Computed values

Task: estimate the r2SCAN+rVV10 with HSE06 band edges result for a strontium vacancy defect in tetragonal Sr$_4$SbAsO in I4mm (site 4b at 0 0.5 0.16) (remark: further charges may be stable).
Answer: ZPL position for electron capture by a center of charge -1 1.35 eV, lattice reorganization energy λ (e⁻ capture, initial q = -1) 0.33 eV, average phonon energy ⟨ħω⟩ for electron trapping at a defect of charge -1 23 meV, lower-bound Huang-Rhys factor for capture of an electron by the defect with charge -1 14.1, classical CC-diagram barrier to nonradiative electron trapping by a defect of charge -1 0.80 eV and luminescence peak if a centre of charge -1 captures an electron radiatively 1.02 eV

Q: What does B3LYP give for orthorhombic Mn$_2$SiO$_4$ (manganese orthosilicate) in Pnma (remark: in its own antiferromagnetic order)?
A: The net spin moment is 0.0 Bohr magnetons per atom.

Task: estimate the r2SCAN result for ScIrSn2 in Cmcm.
Answer: elastic stiffness constant C$_{11}$ 172 GPa, elastic stiffness constant C$_{12}$ 74.9 GPa, elastic stiffness constant C$_{13}$ 119 GPa, elastic stiffness constant C$_{22}$ 201 GPa, elastic stiffness constant C$_{23}$ 91.8 GPa and elastic stiffness constant C$_{33}$ 145 GPa

Task: estimate the r2SCAN result for monoclinic Nb$_6$NiRu$_5$ in C2/m.
Answer: Re ε$_r$ at 633 nm wavelength 1.9 and ε$_2$ at 633 nm 38

Q: What does r2SCAN+U+rVV10 give for Rb3Cu2VCl9 in P-3m1?
A: The shortest Cu–Cl bond length is 2.36 Å, the shortest V–Cl bond length is 2.40 Å and the shortest Rb–Cl bond length is 3.43 Å.

Q: What does r2SCAN give for the (0001) surface of C14 TiCr2 in P63/mmc (ending in Ti over Cr)?
A: The E$_{vac}$ − E$_F$ is 3.6 eV.

Q: What does r2SCAN + spin-orbit coupling give for holes in half-Heusler ScNiBi in F-43m (remark: The undoped crystal's own electrons and holes change the coefficient by 10 μV/K or more up to 10¹⁸ per cm³ at 300 K, up to 10²⁰ at 600 K and up to 10²⁰ at 900 K, and the second set's often at heavier doping and lower temperature too. Those values, of which some even have their sign reversed, hang on the gap, and on giving electrons and holes the same relaxation time. HSE06 gives these bands a gap of 0.18 eV)?
A: The thermoelectric power (TEP) at 600 K with doping of 1e+18 per cubic centimetre is 17 μV K⁻¹, the thermoelectric power (TEP) at 600 K with doping of 1e+19 per cubic centimetre is 83 μV K⁻¹, the thermoelectric power (TEP) at 600 K with doping of 1e+20 per cubic centimetre is 182 μV K⁻¹ and the thermoelectric power (TEP) at 600 K with doping of 1e+21 per cubic centimetre is 63 μV K⁻¹.

Q: What does r2SCAN with HSE06 band edges give for crystalline TiWN2 on amorphous HfSiO4 with 2 O/nm² between them (remark: a learned potential made the glass; doubtful)?
A: The p-SBH is 4.17 eV.

Task: estimate the HSE06 result for half-Heusler ScAuSn in F-43m.
Answer: calculated band gap 0.3 eV

Q: What does r2SCAN give for orthorhombic Ti$_2$AuO in Cmcm?
A: The shortest Ti–O bond length is 2.11 Å and the shortest Ti–Au bond length is 2.68 Å.

Q: What does HSE06 give for hexagonal Ca$_5$P$_3$ in P6$_3$/mcm?
A: The calculated band gap is 0.0 eV.

Task: estimate the r2SCAN+rVV10 result for a TaS$_2$(0001)/InGaO$_3$(0001) stack.
Answer: minimum atom–atom distance between film and substrate 3.14 Å and interface dipole -0.165 eV